DFT results

Sr6Bi2AsN (space group P21/c, monoclinic) was studied in r2SCAN+rVV10 shifted to the HSE06 gap, where its theoretical absorption onset relative to the band gap equals 0.10 eV, its direct-transition absorption onset at α = 10 × 10⁴ cm⁻¹ equals 2.07 eV, its absorption coefficient at 589 nm from direct transitions equals 11 per μm and its theoretical maximum power conversion efficiency of a 0.5 μm thick solar cell from direct absorption equals 28.6 %.
The (In_{Si}–Se_{Si}) defect complex in diamond cubic silicon was studied in r2SCAN, where its (+/0) charge transition level above the VBM equals 0.61 eV.
a ReBe2(10-11) slab (space group P63/mmc, hexagonal) (ReBe-terminated, with Be beneath and, on the other side, Re-terminated, with 2 Be beneath) was studied in r2SCAN, where its surface energy averaged over both terminations equals 3.41 J/m² and its half the trace of the mean surface stress tensor (tensile positive) equals 1.7 N/m.
Within r2SCAN, CaY3Cu4 (space group R-3m, rhombohedral) is found to have an interband part of Im ε(ω) at a photon energy of 0.5 eV of 60, an interband part of Im ε(ω) at a photon energy of 0.75 eV of 44, an interband part of Im ε(ω) at a photon energy of 1 eV of 21, an interband part of Im ε(ω) at a photon energy of 1.25 eV of 11, an interband part of Im ε(ω) at a photon energy of 1.5 eV of 6.3 and an interband part of Im ε(ω) at a photon energy of 2 eV of 4.4.
Within r2SCAN with spin–orbit coupling, Lu2Te3 (lutetium(III) telluride) (space group Fddd, orthorhombic) is found to have a spin-orbit-induced spin splitting in the valence band of 0.00 meV, a valence-band spin-splitting constant of 0.00 eV Å, a conduction-band spin splitting Δc of 0.00 meV and a spin-splitting coefficient αCB of 0.00 eV Å.
Within r2SCAN and r2SCAN+rVV10, WMoSe4 (space group P-6m2) (remark: signs depend on the cell's orientation) is found to have a r22^el of 0.21 pm/V.
In experiments on GeS2 (orthorhombic, Fdd2), the density is 3.01 g/cm³ (298 K). Within r2SCAN+D3(BJ), CdI2-type germanium disulfide is found to have a mass per unit volume of 3.861 g/cm^3, a mean distance to the closest neighbouring atom of 2.401 Å, a unit-cell parameter a of 3.405 Å, a lattice constant c of 5.859 Å and a smallest separation between any germanium atom and another atom of 2.401 Å.
Within r2SCAN, CsCa(CO3)F (space group P-62m, hexagonal) (remark: signs depend on the cell's orientation) is found to have a piezoelectric strain tensor component d11 of 0.1 pC/N.